Simulation summary

Calculations on Ag₂ZrS₃ (No. 12) with r²SCAN yield a ΔE_hull of 29 meV/atom, an atomization energy per atom of 4.31 eV atom⁻¹ and a volumetric mass density of 5.15 g/cm^3. With r²SCAN, we obtain for CaCuSeF (No. 129) a nearest-neighbour Ca–F distance of 2.34 angstrom and a nearest-neighbour Cu–Se distance of 2.50 angstrom.